formula; space group; method; bulk modulus [GPa]
LaHfRh; P4/nmm, tetragonal; r²SCAN+rVV10; 94
ordered In0.5Al0.5S; C2, monoclinic; PBEsol; 8